Calculated properties

formula, space group, functional, result
Cs3La3Si2Cl4, Cc, r2SCAN, volume of the conventional unit cell (48 atoms) 1848 Å³
InAl4P4As, I-4, PBEsol, cell volume 436.2 Å³; number of formula units Z 2